{"formula": "Ge2RhY", "sg": "Immm, orthorhombic", "xc": "r2SCAN", "electrons per atom (filled shells, Ge 4p)": 2.8, "band centre from the Fermi level (filled shells, Ge 4p) [eV]": -3.20}
{"formula": "InLa2Zn5", "sg": "Cmcm, orthorhombic", "xc": "r2SCAN", "electrons per atom (filled shells, In 5s)": 1.3, "band centre from the Fermi level (filled shells, In 5s) [eV]": -5.50, "electrons per atom (filled shells, In 5p)": 2.8, "band centre from the Fermi level (filled shells, In 5p) [eV]": -1.58}
{"formula": "F6MnSn2", "sg": "C2/c, monoclinic", "xc": "r²SCAN+U+rVV10", "electrons per atom (filled shells, Mn 3d)": 5.1, "band centre from the valence band top (filled shells, Mn 3d) [eV]": -2.03, "electrons per atom (filled shells, Sn 5s)": 1.8, "band centre from the valence band top (filled shells, Sn 5s) [eV]": -3.43, "electrons per atom (filled shells, Sn 5p)": 0.8, "band centre from the valence band top (filled shells, Sn 5p) [eV]": -3.87}
{"formula": "CoRh2Te6", "sg": "C2/m, monoclinic", "xc": "r²SCAN+rVV10", "electrons per atom (filled shells, Te 5p)": 4.1, "band centre from the Fermi level (filled shells, Te 5p) [eV]": -3.30}
{"formula": "B6GdNi12", "sg": "R-3m, rhombohedral", "xc": "r2SCAN", "electrons per atom (filled shells, Gd 5d)": 2.0, "band centre from the Fermi level (filled shells, Gd 5d) [eV]": -3.24, "electrons per atom (filled shells, Gd 4f)": 7.1, "band centre from the Fermi level (filled shells, Gd 4f) [eV]": -5.51, "electrons per atom (filled shells, Ni 3d)": 8.8, "band centre from the Fermi level (filled shells, Ni 3d) [eV]": -2.52}
{"formula": "Al6Fe5Zn", "sg": "Cmmm, orthorhombic", "xc": "r2SCAN", "electrons per atom (filled shells, Fe 3d)": 6.9, "band centre from the Fermi level (filled shells, Fe 3d) [eV]": -2.81, "electrons per atom (filled shells, Zn 3d)": 9.9, "band centre from the Fermi level (filled shells, Zn 3d) [eV]": -8.40, "electrons per atom (filled shells, Al 3p)": 2.5, "band centre from the Fermi level (filled shells, Al 3p) [eV]": -4.48}
{"formula": "Rb2PtC2", "sg": "P-3m1", "xc": "r2SCAN", "electrons per atom (filled shells, Rb 4p)": 6.0, "band centre from the valence band top (filled shells, Rb 4p) [eV]": -11.78, "electrons per atom (filled shells, Pt 5d)": 9.1, "band centre from the valence band top (filled shells, Pt 5d) [eV]": -1.98, "electrons per atom (filled shells, C 2p)": 3.3, "band centre from the valence band top (filled shells, C 2p) [eV]": -3.84}
{"formula": "AlCsCuF6", "sg": "Imma, orthorhombic", "xc": "r²SCAN+U", "electrons per atom (filled shells, F 2p)": 5.7, "band centre from the valence band top (filled shells, F 2p) [eV]": -3.06}
{"formula": "Co3Sb4O6F6", "sg": "R3", "xc": "r²SCAN+U", "electrons per atom (filled shells, Co 3d)": 7.1, "band centre from the valence band top (filled shells, Co 3d) [eV]": -2.16, "electrons per atom (filled shells, Sb 5s)": 1.5, "band centre from the valence band top (filled shells, Sb 5s) [eV]": -6.07, "electrons per atom (filled shells, Sb 5p)": 1.5, "band centre from the valence band top (filled shells, Sb 5p) [eV]": -3.67}
{"formula": "K2O7Pu2", "sg": "P21/m, monoclinic", "xc": "r²SCAN+U", "electrons per atom (filled shells, K 3p)": 6.0, "band centre from the valence band top (filled shells, K 3p) [eV]": -12.39, "electrons per atom (filled shells, Pu 6d)": 1.5, "band centre from the valence band top (filled shells, Pu 6d) [eV]": -3.97, "electrons per atom (filled shells, Pu 5f)": 4.7, "band centre from the valence band top (filled shells, Pu 5f) [eV]": -2.44}
{"formula": "Al2NiV", "sg": "P4/mmm, tetragonal", "xc": "r2SCAN", "electrons per atom (filled shells, V 3d)": 4.0, "band centre from the Fermi level (filled shells, V 3d) [eV]": -1.75, "electrons per atom (filled shells, Ni 3d)": 9.0, "band centre from the Fermi level (filled shells, Ni 3d) [eV]": -2.51, "electrons per atom (filled shells, Al 3p)": 2.4, "band centre from the Fermi level (filled shells, Al 3p) [eV]": -4.09}
{"formula": "B82-AlZr2", "sg": "P63/mmc, hexagonal", "xc": "r2SCAN", "electrons per atom (filled shells, Zr 4d)": 3.1, "band centre from the Fermi level (filled shells, Zr 4d) [eV]": -1.39, "electrons per atom (filled shells, Al 3p)": 2.4, "band centre from the Fermi level (filled shells, Al 3p) [eV]": -1.96}
{"formula": "rutile CrO2", "sg": "P42/mnm", "xc": "r²SCAN+U", "electrons per atom (filled shells, Cr 3d)": 3.9, "band centre from the Fermi level (filled shells, Cr 3d) [eV]": -3.40, "electrons per atom (filled shells, O 2p)": 4.8, "band centre from the Fermi level (filled shells, O 2p) [eV]": -3.82}
{"formula": "K2NaLuF6", "sg": "Fm-3m", "xc": "r2SCAN", "electrons per atom (filled shells, K 3p)": 6.0, "band centre from the valence band top (filled shells, K 3p) [eV]": -11.12, "electrons per atom (filled shells, Lu 5d)": 1.1, "band centre from the valence band top (filled shells, Lu 5d) [eV]": -2.68, "electrons per atom (filled shells, Lu 4f)": 14, "band centre from the valence band top (filled shells, Lu 4f) [eV]": -0.26}
{"formula": "CoGa4RhY2", "sg": "Amm2, orthorhombic", "xc": "r2SCAN", "electrons per atom (filled shells, Ga 4s)": 1.1, "band centre from the Fermi level (filled shells, Ga 4s) [eV]": -6.65, "electrons per atom (filled shells, Ga 4p)": 2.2, "band centre from the Fermi level (filled shells, Ga 4p) [eV]": -2.84}
{"formula": "UCu4Al8", "sg": "I4/mmm", "xc": "r2SCAN", "electrons per atom (filled shells, U 6d)": 3.3, "band centre from the Fermi level (filled shells, U 6d) [eV]": -3.16, "electrons per atom (filled shells, U 5f)": 3.1, "band centre from the Fermi level (filled shells, U 5f) [eV]": -0.61, "electrons per atom (filled shells, Cu 3d)": 9.7, "band centre from the Fermi level (filled shells, Cu 3d) [eV]": -4.24}
{"formula": "Sc4Rh5Zn", "sg": "P4/mmm", "xc": "r2SCAN", "electrons per atom (filled shells, Sc 3d)": 1.8, "band centre from the Fermi level (filled shells, Sc 3d) [eV]": -2.55, "electrons per atom (filled shells, Rh 4d)": 8.5, "band centre from the Fermi level (filled shells, Rh 4d) [eV]": -2.65, "electrons per atom (filled shells, Zn 3d)": 10, "band centre from the Fermi level (filled shells, Zn 3d) [eV]": -7.06}
{"formula": "Pt3InGa2", "sg": "P21/m", "xc": "r2SCAN", "electrons per atom (filled shells, Pt 5d)": 9.0, "band centre from the Fermi level (filled shells, Pt 5d) [eV]": -3.58, "electrons per atom (filled shells, In 5s)": 1.1, "band centre from the Fermi level (filled shells, In 5s) [eV]": -5.87, "electrons per atom (filled shells, In 5p)": 1.9, "band centre from the Fermi level (filled shells, In 5p) [eV]": -3.93}
{"formula": "Ce3InPdPt2Sn2", "sg": "Amm2, orthorhombic", "xc": "r2SCAN", "electrons per atom (filled shells, Pt 5d)": 8.9, "band centre from the Fermi level (filled shells, Pt 5d) [eV]": -3.53, "electrons per atom (filled shells, In 5s)": 1.1, "band centre from the Fermi level (filled shells, In 5s) [eV]": -5.67, "electrons per atom (filled shells, In 5p)": 2.1, "band centre from the Fermi level (filled shells, In 5p) [eV]": -2.39}
{"formula": "Cl2ILa", "sg": "P21/m, monoclinic", "xc": "r²SCAN+rVV10", "electrons per atom (filled shells, La 5d)": 1.6, "electrons per atom (filled shells, La 4f)": 0.2, "band centre from the valence band top (filled shells, La 4f) [eV]": -1.91, "electrons per atom (filled shells, I 5p)": 5.3, "band centre from the valence band top (filled shells, I 5p) [eV]": -1.10, "electrons per atom (filled shells, Cl 3p)": 5.4}
{"formula": "RbHgZnF6", "sg": "C2/m", "xc": "r2SCAN", "electrons per atom (filled shells, F 2p)": 5.7, "band centre from the Fermi level (filled shells, F 2p) [eV]": -2.66}
{"formula": "AsBa5Ga2", "sg": "I4/mcm, tetragonal", "xc": "r2SCAN", "electrons per atom (filled shells, Ba 5p)": 6.0, "band centre from the Fermi level (filled shells, Ba 5p) [eV]": -14.41, "electrons per atom (filled shells, Ga 4s)": 1.5, "band centre from the Fermi level (filled shells, Ga 4s) [eV]": -5.66, "electrons per atom (filled shells, Ga 4p)": 3.1, "electrons per atom (filled shells, As 4s)": 1.8}
{"formula": "Ac2BaO5Zn", "sg": "I4/mcm, tetragonal", "xc": "r2SCAN", "electrons per atom (filled shells, Ba 5p)": 5.9, "band centre from the valence band top (filled shells, Ba 5p) [eV]": -11.38, "electrons per atom (filled shells, Zn 3d)": 9.9, "band centre from the valence band top (filled shells, Zn 3d) [eV]": -4.76, "electrons per atom (filled shells, Ac 6d)": 1.1, "band centre from the valence band top (filled shells, Ac 6d) [eV]": -2.19}
{"formula": "BaLa2Ag", "sg": "P4mm", "xc": "r2SCAN", "electrons per atom (filled shells, Ba 5p)": 6.0, "band centre from the Fermi level (filled shells, Ba 5p) [eV]": -14.39, "electrons per atom (filled shells, La 5d)": 2.3, "band centre from the Fermi level (filled shells, La 5d) [eV]": -0.96, "electrons per atom (filled shells, La 4f)": 0.1, "band centre from the Fermi level (filled shells, La 4f) [eV]": -0.79}